We ran r2SCAN+SOC on trigonal ordered W$_{0.125}$Mo$_{0.875}$N (P3m1) and found that its unit-cell volume (16 atoms) is 160.9 Å³.

We ran r2SCAN on orthorhombic NiCo$_2$B$_2$ (Cmmm) and found that its unit-cell volume (10 atoms) is 84.00 Å³ and its volume per atom is 8.400 Å³.

When trigonal GaBe$_3$CuO$_5$ (P3m1) is calculated with r2SCAN, the unit-cell volume is 168.2 Å³, the number of atoms in the cell is 20 and the volume per atom is 8.410 Å³.

When La3Pd2Si2N3 (I4/mmm) is calculated with r2SCAN, the unit-cell volume is 343.4 Å³, the number of atoms in the cell is 20 and the volume per atom is 17.17 Å³.

When monoclinic Ca$_2$Cs$_2$PAs (P2$_1$/m) is calculated with HSE06, the unit-cell volume is 434.6 Å³ and the number of formula units Z is 2.

When matlockite (PbFCl) (P4/nmm) is calculated with PET-MAD-S 1.6 (machine-learned potential), the unit-cell volume is 123.0 Å³, the number of atoms in the cell is 6 and the volume per atom is 20.51 Å³.

When monoclinic FeYSi$_2$ (C2/m) is calculated with r2SCAN, the unit-cell volume (8 atoms) is 129.7 Å³.

We ran PBEsol on rhombohedral Zn$_2$Si$_2$C$_3$ (R3m) and found that its unit-cell volume (hexagonal axes) is 233.6 Å³ and its number of atoms in the cell is 21.

We ran SOGGA on CaMgTi2O6 (R3) and found that its unit-cell volume (hexagonal axes, Z = 3) is 328.3 Å³.

We ran PBEsol on orthorhombic ordered Hf$_{0.5}$Ti$_{0.5}$B$_2$ (Pmmm) and found that its unit-cell volume is 54.65 Å³ and its number of atoms in the cell is 6.

When orthorhombic FeHPO$_4$ (Pnma) is calculated with r2SCAN+U, the unit-cell volume is 291.5 Å³, the number of formula units Z is 4 and the volume per atom is 10.41 Å³.

We ran PBE+D3 on full-Heusler SnTiNi$_2$ and found that its unit-cell volume (Z = 4) is 221.1 Å³.